First-principles data

With r2SCAN, we obtain for TiGe2 in I4/mmm, No. 139 (keeping the MoGe2 lattice) a K_0 of 155 GPa.